According to r²SCAN, a B2 Fe1 W2(100) slab (#127) (terminated by a half layer of Fe, with B beneath) has a work function of 4.4 eV. At the r2SCAN with HSE06 band edges level, Sn vacancy in Zn2Sn2AsP3 (C2) (in the growth that favours it most) (remark: further charges may be stable) shows a formation energy with Fermi level at valence band top (charge +2) of 1.65 eV, a formation energy with Fermi level at valence band top (charge +1) of 1.82 eV, a formation energy with Fermi level at valence band top (charge 0) of 1.85 eV, a formation energy with Fermi level at valence band top (charge -1) of 3.65 eV, a formation energy with Fermi level at valence band top (charge -2) of 4.97 eV and a formation energy with Fermi level at valence band top (charge -3) of 6.42 eV.